DFT results

Al1 N4 P1 Zn2 [I-4, No. 82] by TASK => calculated difference between the minimum direct gap and the fundamental gap with the TASK functional 0.52 eV